- BaPd6Sb4 (#187): r2SCAN absorptive part of the interband relative permittivity at 3 eV 9.4, absorptive part of the interband relative permittivity at 5 eV 7.1
- Y2RuB10 (#55): r2SCAN absorptive part of the interband relative permittivity at 3 eV 11, absorptive part of the interband relative permittivity at 5 eV 9.5
- Pt8Al (I4/mmm): r2SCAN absorptive part of the interband relative permittivity at 0.5 eV 113, absorptive part of the interband relative permittivity at 0.75 eV 68, absorptive part of the interband relative permittivity at 1 eV 46, absorptive part of the interband relative permittivity at 1.25 eV 36, absorptive part of the interband relative permittivity at 1.5 eV 26, absorptive part of the interband relative permittivity at 2 eV 21
- ZrCoRhAl (#216): r2SCAN absorptive part of the interband relative permittivity at 3 eV 15, absorptive part of the interband relative permittivity at 5 eV 12
- HfCoIrGa (#216): r2SCAN absorptive part of the interband relative permittivity at 3 eV 17, absorptive part of the interband relative permittivity at 5 eV 15
- Sc4RhAl12 (Im-3m): r2SCAN absorptive part of the interband relative permittivity at 0.5 eV 70, absorptive part of the interband relative permittivity at 0.75 eV 53, absorptive part of the interband relative permittivity at 1 eV 47, absorptive part of the interband relative permittivity at 1.25 eV 34, absorptive part of the interband relative permittivity at 1.5 eV 27, absorptive part of the interband relative permittivity at 2 eV 27
- Ca2In8Al (#123): r2SCAN absorptive part of the interband relative permittivity at 3 eV 7.2, absorptive part of the interband relative permittivity at 5 eV 3.2
- NbV5Sb2 (#115): r2SCAN absorptive part of the interband relative permittivity at 3 eV 18, absorptive part of the interband relative permittivity at 5 eV 8.0
- PdP4 (#14): r2SCAN absorptive part of the interband relative permittivity at 3 eV 14, absorptive part of the interband relative permittivity at 5 eV 12
- Hf5Ru4Cu (P4/mmm): r2SCAN absorptive part of the interband relative permittivity at 3 eV 14, absorptive part of the interband relative permittivity at 5 eV 14
- HfNi15Sn4 (P4/mmm): r2SCAN absorptive part of the interband relative permittivity at 3 eV 11, absorptive part of the interband relative permittivity at 5 eV 9.1
- NbVMn4 (#216): r2SCAN absorptive part of the interband relative permittivity at 0.5 eV 97, absorptive part of the interband relative permittivity at 0.75 eV 74, absorptive part of the interband relative permittivity at 1 eV 61, absorptive part of the interband relative permittivity at 1.25 eV 45, absorptive part of the interband relative permittivity at 1.5 eV 35, absorptive part of the interband relative permittivity at 2 eV 31
- K2YHfS4 (#10): r2SCAN absorptive part of the interband relative permittivity at 3 eV 1.1, absorptive part of the interband relative permittivity at 5 eV 3.1
- MgHf2Pd2 (#127): r2SCAN absorptive part of the interband relative permittivity at 3 eV 11, absorptive part of the interband relative permittivity at 5 eV 7.3
- Hf3Ga2Al2 (#71): r2SCAN absorptive part of the interband relative permittivity at 3 eV 17, absorptive part of the interband relative permittivity at 5 eV 13
- CdBi2 (#139): r2SCAN+rVV10 absorptive part of the interband relative permittivity at 0.5 eV 88, absorptive part of the interband relative permittivity at 0.75 eV 33, absorptive part of the interband relative permittivity at 1 eV 21, absorptive part of the interband relative permittivity at 1.25 eV 32, absorptive part of the interband relative permittivity at 1.5 eV 24, absorptive part of the interband relative permittivity at 2 eV 17